Computed values

Within r2SCAN, Cu9Mn3La2As7 (P-6) is found to have an interband ε2 (3 eV) of 16 and an interband ε2 (5 eV) of 8.2.